First-principles data

| crystal | space group | case | theory | remark | result |
|---|---|---|---|---|---|
| Ag2VO2(AsO4) | P-1 | interstitial O, in the growth that favours it most | r²SCAN with HSE06 band edges | - | formation energy with Fermi level in mid gap 2.38 eV |
| intermetallic TaAgAu | P4/nmm | - | r2SCAN | - | colour CIELAB (L*) 82; colour CIELAB (a*) -1; colour CIELAB (b*) 2; colour CIELAB (C*) 2 |
| LiBaNpSe3 | Cmcm | - | r²SCAN+rVV10 | - | calculated least direct gap 0.57 eV |
| VOBr3 | Aem2 | - | DD-RSH-CAM | - | calculated band gap 4.49 eV |
| intermetallic Co2ZnSn4 | R-3m | - | LAK | doubtful: it includes the strain energy of another functional's geometry | formation energy 0.24 eV/atom |
| calcium bismuth indium sulfide Ca2BiInS5 | Cmc2_1 | - | PBEsol | - | lowest optical phonon at the zone centre (negative if imaginary) 41.37 cm⁻¹; mean electronic relative permittivity 8.466; long-wavelength refractive index (mean over directions) 2.910 |
| intermetallic Fr2NaBi | P6_3/mmc | - | HSE06 | - | calculated least direct gap 0.29 eV; calculated band gap with spin-orbit coupling 0.00 eV |
| intermetallic SrPtZnAl | R3m | - | r2SCAN | - | permittivity at 633 nm (ε1) -10; permittivity at 633 nm (ε2) 8.5 |
| Li2CaAg2As2 | R-3m | - | PET-OMAD-S (machine-learned potential) | - | shear modulus (Hill average) 27.27 GPa; Young's modulus (Hill average) 70.04 GPa; elastic constant C11 122.6 GPa; elastic constant C12 52.94 GPa; elastic constant C13 18.18 GPa; elastic constant C33 83.45 GPa |
| (112)-oriented intermetallic LaPt2Al2 surface | P4/nmm | - | the study of adsorption in HSE06+D4 (starting from r²SCAN's structures) | - | adsorption energy of O by HSE06+D4 -2.09 eV |
| La0.5Y0.5ScO3–LaGaO3 heterointerface, pseudomorphic on LaGaO3(001) | - | - | a dielectric-dependent hybrid+SOC | - | hole barrier from the first layer into the second 0.117 eV; calculated first layer's gap 6.369 eV; calculated second layer's gap 5.822 eV |
| hexagonal WS2(0001) deposited on perovskite GdGaO3(110) | - | - | r²SCAN+rVV10 with HSE06 band edges | 4f levels left out | valence offset (film less substrate) 2.39 eV; conduction offset (film less substrate) -1.93 eV |
| aluminum antimonide AlSb | - | native antimony interstitial | r²SCAN+rVV10 with HSE06 band edges | further charges may be stable | emission width at 300 K (electron capture at charge 0) 0.21 eV |
| intermetallic MgPd2Ga2 | P4/mbm | - | r2SCAN | - | shear modulus 47.3 GPa; Young's modulus 126 GPa; Poisson ratio 0.33; density 7.90 g/cm³; hydrostatic bulk modulus 125 GPa; universal anisotropy index 0.24 |
| neodymium bromide NdBr3 | Cmcm | - | r²SCAN+rVV10 | - | rms displacement along one axis at 0 K (Nd) 0.038 Å; rms displacement along one axis at 0 K (Br) 0.047 Å |
| AsP5 | Cm | - | r²SCAN+rVV10 and r²SCAN | - | hole Frohlich coupling 0.035; hole polaron binding 0.66 meV; hole polaron mass 0.41 m_e; mean longitudinal polar phonon 20 meV |
| Lu2Si2O7 | C2/m | aluminum at the silicon position, in the growth that favours it most | r²SCAN with HSE06 band edges | - | formation energy with Fermi level in mid gap 0.27 eV |
| C28H30N4O14S2 | P-1 | - | r²SCAN+rVV10 | - | field gradient Vzz (S) -1.07 ×10²¹ V/m²; field gradient's asymmetry (S) 0.25; quadrupole coupling size (S) 1.79 MHz; highest NQR line (S) 0.905 MHz |
| intermetallic Ti2Rh9Pd | P4/mmm | - | r2SCAN | - | interband ε2 (0.5 eV) 151; interband ε2 (0.75 eV) 106; interband ε2 (1 eV) 77; interband ε2 (1.25 eV) 60; interband ε2 (1.5 eV) 44; interband ε2 (2 eV) 40 |
| TaFeGe | Pnma | double counting: fixed, bands: r2scan, kelvin: 600 | r²SCAN+DMFT at 600 K with a fixed double counting | - | magnetic ions' share of the states at the poorer edge of the gap by DMFT, taken as 0 if there is no gap or a wide band sets it 0.00 % |
| actinium copper thorium nitride AcCuTh2N4 | Cmcm | - | r²SCAN+SOC | - | valence spin splitting 0.00 meV; valence spin splitting coefficient α 0.00 eV Å; conduction spin splitting 0.00 meV; conduction spin splitting coefficient α 0.00 eV Å |
| Y4Ti3GeO14 | R-3m | nitrogen at the oxygen position, site 18h at 0.14 0.86 0.69 | r²SCAN with HSE06 band edges | - | unpaired electrons (charge +3) 0.00; unpaired electrons (charge +2) 1; unpaired electrons (charge +1) 0.00; unpaired electrons (charge -1) 0.00 |
| intermetallic TiCrMnIr | F-43m | - | r2SCAN | - | interband ε2 (0.5 eV) 13; interband ε2 (0.75 eV) 26; interband ε2 (1 eV) 39; interband ε2 (1.25 eV) 33; interband ε2 (1.5 eV) 36; interband ε2 (2 eV) 31 |
| Sr2Cu2CoO2Se2 | I4/mmm | - | r2SCAN | - | electrons per atom (filled shells, Se 4p) 5.1; band centre from the valence band top (filled shells, Se 4p) -3.70 eV |
| intermetallic Sr3In4 | Immm | - | r2SCAN | - | elastic constant (C11) 29.6 GPa; elastic constant (C12) 20.7 GPa; elastic constant (C13) 19.9 GPa; elastic constant (C22) 81.6 GPa; elastic constant (C23) 17.1 GPa; elastic constant (C33) 72.9 GPa |
| LiB13C2 | Imma | - | r2SCAN | - | electron Frohlich coupling 1.57; electron polaron binding 46 meV; electron polaron mass 1.3 m_e; hole Frohlich coupling 2.24; hole polaron binding 62 meV; hole polaron mass 2.5 m_e |
| barium platinum gallium germanide Ba2Pt6GaGe | R-3m | neutral gallium on the platinum site, 30-atom cell | HSE06 | - | density of states within about 0.4 eV of the Fermi level 0.327 states/eV per atom |
| Cu2NiGeO4 | P2/m | - | r²SCAN+U | - | elastic constant (C44) 30.5 GPa; elastic constant (C55) 33.9 GPa; elastic constant (C66) 85.7 GPa; elastic constant (C15) 1.1 GPa; elastic constant (C25) 0.0 GPa; elastic constant (C35) -7.4 GPa |
| intermetallic Ca2Rh2In | C2/c | - | r2SCAN | - | absorption of a small sphere in water (400 to 700 nm) 18 μm²/μm³; absorption of a small sphere in water (700 to 1350 nm) 6.2 μm²/μm³ |
| TlSe-type InGaSe2 | I4/mcm | - | HSE06+SOC | - | undoped conductivity over relaxation time (300 K) 0.26 ×10¹⁸ per Ω m s; undoped conductivity over relaxation time (600 K) 1.6 ×10¹⁸ per Ω m s; undoped conductivity over relaxation time (900 K) 3.7 ×10¹⁸ per Ω m s |
| chromium manganese boride Cr3MnB4 | Pmm2 | - | r2SCAN | - | resistivity times mean free path along worst axis 34.3 ×10⁻¹⁶ Ω m² |
| platinum phosphide PtP2 | Pnnm | at 600 K | r2SCAN | - | frequency below which heat is carried (50%) 88 cm-1; frequency below which heat is carried (90%) 148 cm-1 |